Crystal; Functional; Unrelaxed interfacial cleavage energy [J/m^2]; Interlayer distance [angstrom]; Contact work function [eV]; VL shift on addition of the two-dimensional layer [eV]
ML GaS on a NbS₂ electrode; r2SCAN+rVV10; 0.255; 3.33; 6.26; -0.317
monolayer arsenene on TaS2; r2SCAN+rVV10; 0.281; 3.29; 6.11; -0.600
ML SnSe on an As (0001) electrode; r2SCAN+rVV10; 0.364; 3.123; 4.533; -0.106
monolayer SnS on Ag(111); r2SCAN+rVV10; 0.835; 2.70; 4.46; -0.436
ML BiOBr on a Pt₃Sn (111) electrode; r2SCAN+rVV10; 0.351; 3.325; 5.256; -0.336
ML WSe₂ on a NiAl (110) electrode; r2SCAN+rVV10; 0.595; 2.573; 4.893; -0.678
monolayer SnO on Pt3Sn(111); r2SCAN+rVV10; 1.92; 2.41; 5.27; -1.57
ML GaSe on a ZrTe₂ electrode; r2SCAN+rVV10; 0.222; 3.64; 5.01; -0.0957